triclinic MgSiO$_3$ (P$\bar{1}$, No. 2) by r2SCAN meta-GGA → unit cell volume 312.9 Å³, number of formula units Z 6
orthorhombic Hf-Ga-Al-Tl compound Hf$_3$Ga$_3$Al$_4$Tl$_2$ (F222, No. 22) by BEEF-vdW → unit cell volume 906.1 Å³, number of formula units Z 4, volume per atom 18.88 Å³